Simulation summary

According to r2SCAN, tetragonal ScAs2S4I (space group P4/mmm, no. 123) has a conventional cell volume (8 atoms) of 218.7 Å³.